DFT results

Crystal & Symmetry & Method & Remark & Curie–Weiss temperature [K] & measured \\
\hline
TiV₂Sb & P4₂/mmc, No. 131 & r2SCAN & With all its spins parallel, the crystal lies 40 meV per spin above this order in r2SCAN, which is far less than in the model. So its spins don't follow the model, and none of these values can be relied on & -1100 & - \\
(NH4)2Co(SO4)2·6H2O & P21/c & r²SCAN+U+rVV10 & - & 0.026 & Curie-Weiss temperature -22 K (Curie-Weiss fit to paramagnetic susceptibility) \\